{"formula": "trigonal Cs₃BiV₂O₈", "sg": "P-3m1", "xc": "r²SCAN", "compression modulus [GPa]": 47}
{"formula": "NiCr7N8", "sg": "P4/mmm", "xc": "HSE06", "theoretical band gap E_g [eV]": 0.0}
{"formula": "orthorhombic Ca₃GeO₄Cl₂", "sg": "Pnma", "xc": "r²SCAN", "electron effective mass along a [m₀]": 0.45, "electron m* (∥ c) [m₀]": 0.46, "m_e*[010] [m₀]": 0.50}
{"formula": "monoclinic Ti₂V₂N₃", "sg": "C2/m", "xc": "PBEsol", "remark": "without LO-TO splitting", "highest phonon wavenumber at q = 0 (without LO–TO splitting) [cm⁻¹]": 688}
{"formula": "LiClO4", "sg": "Pnma", "xc": "r²SCAN", "formation energy from the elements [eV per atom]": -0.6, "lab value": "formation enthalpy = -380 kJ/mol (single crystal)"}
{"formula": "tetragonal IrNi₄", "sg": "I4/m", "xc": "PBEsol", "atomic volume [A^3/atom]": 11}
{"formula": "orthorhombic YNiTiS₅", "sg": "Pnnm", "xc": "r2SCAN+rVV10", "total magnetic moment per atom [μB per atom]": 0.0}
{"formula": "trigonal LuCu₂ScO₄", "sg": "P-3m1", "xc": "r2SCAN+U", "atomic volume [A^3/atom]": 14}